Computed values

With r²SCAN with HSE06 band edges, we obtain for a nickel substitutional on indium (Ni$_{In}$) in orthorhombic indium vanadate (in the growth limit that most favours this defect) a defect formation energy at mid-gap of 0.86 eV.

Calculations on a vacant copper site (Va$_{Cu}$) in CuAuGa$_2$O$_4$ (No. 187) (in the growth limit that most favours this defect) with r²SCAN with HSE06 band edges yield a defect formation energy at mid-gap of 0.23 eV.

Calculations on O vacancy in HfV2O7 (Pa-3) (site 24d at 0.06 0.7 0.41, in the growth that favours it most) with r²SCAN with HSE06 band edges (remark: further charges may be stable) yield a defect formation energy at mid-gap of 0.18 eV.

Calculations on hydrogen in an interstitial position (H$_{i}$) in Ga$_7$AlO$_{12}$ (No. 2) (in the growth limit that most favours this defect) with r²SCAN with HSE06 band edges yield a defect formation energy at mid-gap of 0.11 eV.

Calculations on a native tin interstitial (Sn$_{i}$) in tin(IV) sulfite (No. 14) (in the growth limit that most favours this defect) with r²SCAN with HSE06 band edges (remark: further charges may be stable) yield a defect formation energy at mid-gap of 3.71 eV.

Calculations on a fluorine substitutional on selenium (F$_{Se}$) in Cu$_2$HgGeSe$_2$S$_2$ (No. 5) (in the growth limit that most favours this defect) with r²SCAN with HSE06 band edges yield a defect formation energy at mid-gap of 0.84 eV.

With r²SCAN with HSE06 band edges, we obtain for a fluorine substitutional on sulfur (F$_{S}$) in SrCu$_2$GeS$_4$ (No. 154) (growth environment most conducive to this defect, lattice site 6c (0.04, 0.53, 0.95)) a defect formation energy at mid-gap of 1.83 eV.

With r²SCAN with HSE06 band edges, we obtain for a zirconium substitutional on terbium (Zr$_{Tb}$) in xenotime terbium phosphate (in the growth limit that most favours this defect) a defect formation energy at mid-gap of 0.37 eV.

With r²SCAN with HSE06 band edges, we obtain for an arsenic substitutional on sulfur (As$_{S}$) in Ca$_2$P$_2$S$_6$ (No. 14) (Wyckoff 4e, fractional coordinates (0.27, 0.69, 0.95), defect formation energy minimized over allowed chemical potentials) a defect formation energy at mid-gap of 1.46 eV.

With r²SCAN with HSE06 band edges, we obtain for an oxygen substitutional on nitrogen (O$_{N}$) in beta-germanium nitride (No. 176) (at (x, y, z) = (1/3, 2/3, 0.25), Wyck. 2c, with the crystal's decomposition products as atomic reservoirs) a defect formation energy at mid-gap of 0.32 eV.

With r²SCAN with HSE06 band edges, we obtain for a nitrogen substitutional on oxygen (N$_{O}$) in BiMg$_2$O$_2$(PO$_4$) (No. 62) (growth environment most conducive to this defect, lattice site 4c (0.26, 0.25, 0.31)) a defect formation energy at mid-gap of 3.43 eV.

Calculations on antisite indium on the hafnium sublattice (In$_{Hf}$) in CuInHfS$_4$ (No. 74) (in the growth limit that most favours this defect) with r²SCAN with HSE06 band edges yield a defect formation energy at mid-gap of 0.23 eV.

Calculations on an iodine substitutional on tellurium (I$_{Te}$) in CdBeTe$_2$ (No. 122) (in the growth limit that most favours this defect) with r²SCAN+rVV10 with HSE06 band edges yield a defect formation energy at mid-gap of 1.01 eV.

Calculations on a bromine substitutional on sulfur (Br$_{S}$) in bismuth disulfide (No. 12) (4i site, fractional coordinates 0.16, 0, 0.84, growth regime where this defect forms most readily) with r²SCAN+rVV10 with HSE06 band edges yield a defect formation energy at mid-gap of 0.83 eV.

With r²SCAN with HSE06 band edges, we obtain for a fluorine substitutional on sulfur (F$_{S}$) in AgMg$_2$InS$_4$ (No. 121) (in the growth limit that most favours this defect) (remark: further charges may be stable) a defect formation energy at mid-gap of 1.62 eV.

Calculations on Bi on Sb's site in BiSbTe3 (P2/m) (in the growth that favours it most) with r²SCAN+rVV10 with HSE06 band edges yield a defect formation energy at mid-gap of -0.02 eV.

Calculations on hydrogen in an interstitial position (H$_{i}$) in La(CN$_2$)Cl (No. 11) (in the growth limit that most favours this defect) with r²SCAN with HSE06 band edges yield a defect formation energy at mid-gap of 1.72 eV.

Calculations on Ho on Cd's site in Ba3CdTa2O9 (P-3m1) (in the growth that favours it most) with r²SCAN with HSE06 band edges (remark: further charges may be stable) yield a defect formation energy at mid-gap of -0.86 eV.

With r²SCAN with HSE06 band edges, we obtain for C on O's site in SrSiO3 (Pm-3m) (in the growth that favours it most) (remark: further charges may be stable) a defect formation energy at mid-gap of 3.97 eV.

With r²SCAN with HSE06 band edges, we obtain for a native strontium interstitial (Sr$_{i}$) in strontium dialuminate (No. 15) (in the growth limit that most favours this defect) (remark: further charges may be stable) a defect formation energy at mid-gap of -0.05 eV.

Calculations on an iron substitutional on niobium (Fe$_{Nb}$) in Rb$_2$AgNbS$_4$ (No. 70) (in the growth limit that most favours this defect) with r²SCAN+rVV10 with HSE06 band edges yield a defect formation energy at mid-gap of 1.11 eV.

With r²SCAN+rVV10 with HSE06 band edges, we obtain for a vacant bromine site (Va$_{Br}$) in LaSbS$_2$Br$_2$ (No. 14) (Wyckoff 4e, fractional coordinates (0.42, 0.12, 0.37), defect formation energy minimized over allowed chemical potentials) (remark: further charges may be stable) a defect formation energy at mid-gap of 1.02 eV.

With r²SCAN with HSE06 band edges, we obtain for Se on O's site in HfO2 (Pca21) (site 4a at 0.13 0.43 0.36, in the growth that favours it most) (remark: further charges may be stable) a defect formation energy at mid-gap of 3.45 eV.

Calculations on a selenium substitutional on arsenic (Se$_{As}$) in AuAsOS (No. 4) (Wyckoff position 2a at (0.45, 0.39, 0.7), chemical potentials most favourable to the defect) with r²SCAN with HSE06 band edges yield a defect formation energy at mid-gap of 1.54 eV.